[PBEsol] InAl2P2As (P3m1, no. 156): cell volume V = 136.9 Å³, number of atoms in the cell = 6
[r²SCANh] BaCu14O8 (P3121, no. 152): cell volume V = 963.9 Å³, number of formula units Z = 3
[PBE] HfOS (P213): cell volume V (12 atoms) = 185.3 Å³, volume per atom = 15.44 Å³
[AM05] BaWO3 (Pm-3m, no. 221): cell volume V = 64.97 Å³, number of formula units Z = 1
[PBE] niobium subcarbide (Pnma, no. 62): cell volume V (Z = 4) = 169.6 Å³
[r2SCAN] tetragonal spinel Cu2GeO4: cell volume V (28 atoms) = 302.7 Å³
[PET-OMat-S (machine-learned potential)] AgCu2Sn (Pmmn, no. 59): cell volume V = 129.2 Å³, number of formula units Z = 2
[PBEsol] MnPtSn (P42/mmc): cell volume V (Z = 2) = 118.2 Å³
[PET-OMAD-S (machine-learned potential)] MgAuSb (F-43m): cell volume V = 268.7 Å³, number of atoms in the cell = 12
[GFN1-xTB (tight binding)] Mo3SeS5 (Cm, no. 8) (remark: doubtful: it relaxed to a cell whose proportions differ from the given one's by over 8%): cell volume V = 325.5 Å³, number of atoms in the cell = 18
[r2SCAN] Ca2AgTcO6 (P21/c, no. 14): cell volume V = 250.6 Å³, number of atoms in the cell = 20
[PBEsol] Sc3Zr2N4 (R-3m, no. 166): cell volume V (hexagonal axes, 27 atoms) = 347.5 Å³
[PET-OMat-S (machine-learned potential)] AgHgSCl (Pmma, no. 51): cell volume V = 435.9 Å³, number of formula units Z = 4, volume per atom = 27.24 Å³
[PBEsol] Sn2Ge5C (P3m1, no. 156): cell volume V = 181.9 Å³, number of formula units Z = 1
[PET-OMat-S (machine-learned potential)] caesium lithium tungstate (I-4, no. 82): cell volume V = 305.6 Å³, number of formula units Z = 2, volume per atom = 21.83 Å³
[r2SCAN] dimolybdenum nitride (Cmcm, no. 63): cell volume V (Z = 4) = 143.9 Å³
[r2SCAN] Al35Si2P35 (P3m1, no. 156): cell volume V (72 atoms) = 1481 Å³, volume per atom = 20.57 Å³
[r2SCAN] fluorite europium difluoride: cell volume V = 195.8 Å³, number of formula units Z = 4, volume per atom = 16.32 Å³
[WC] aluminium phosphate (I-4, no. 82): cell volume V = 190.2 Å³, number of formula units Z = 2, volume per atom = 15.85 Å³
[optB86b-vdW] TiSiTe (P-3m1, no. 164): cell volume V (Z = 2) = 124.8 Å³
[PET-OMat-S (machine-learned potential)] ReFe9 (P-6m2, no. 187): cell volume V (Z = 1) = 114.3 Å³
[PBE+D3(BJ)] cotunnite-type barium chloride: cell volume V = 359.1 Å³, number of formula units Z = 4
[PBEsol, at 300 K with vibrations, on the crystal relaxed again in that] YbTe (Fm-3m): cell volume V = 237.1 Å³, number of atoms in the cell = 8, volume per atom = 29.64 Å³
[PET-OMat-S+D3(BJ) (machine-learned potential)] ordered AlTe0.5Se0.5 (P3m1, no. 156): cell volume V (8 atoms) = 218.7 Å³, volume per atom = 27.34 Å³
[r2SCAN] BaLaReN4 (P21/m, no. 11): cell volume V (14 atoms) = 264.3 Å³
[r2SCAN] stillwellite (CeSiBO5) (P31, no. 144): cell volume V = 272.4 Å³, number of atoms in the cell = 24, volume per atom = 11.35 Å³
[r2SCAN] ordered Ga0.75Al0.25Sb0.75As0.25 (Pm, no. 6): cell volume V = 219.4 Å³, number of atoms in the cell = 8
[PBE0] Mg2Zn3S4Se (I-4m2, no. 119): cell volume V = 432.2 Å³, number of formula units Z = 2
[PBE] cesium hexafluorozirconate (P-3m1, no. 164): cell volume V = 190.3 Å³, number of atoms in the cell = 9, volume per atom = 21.15 Å³
[r2SCAN] V2Ir3Zn (P4/mmm, no. 123): cell volume V (6 atoms) = 82.50 Å³, volume per atom = 13.75 Å³
[r2SCAN] HfTaNb2C4 (P4/mmm): cell volume V (8 atoms) = 91.82 Å³
[WC] ordered AlP0.6Sb0.4 (R3m, no. 160): cell volume V (hexagonal axes, 30 atoms) = 722.0 Å³